First-principles data

Formula  Symmetry  Functional  Result
V4O3F5  #8  r²SCAN+U  hole mass (at 13° from the normal to the bc plane) 1.2 m_e; hole mass (along b) 6.0 m_e; hole mass (at 13° from c) 17 m_e
CsAu2PS4  I222  r²SCAN+rVV10  hole mass (along b) 0.56 m_e; hole mass (along c) 0.62 m_e; hole mass (along a) 2.0 m_e
NaTl2InCl6  #87  r²SCAN+rVV10  hole mass (in the ab plane) 4.9 m_e; hole mass (along c) 3.2 m_e
Ba4PbBr10  #71  r²SCAN+rVV10  hole mass (along b) 1.2 m_e; hole mass (along c) 1.3 m_e; hole mass (along a) 1.4 m_e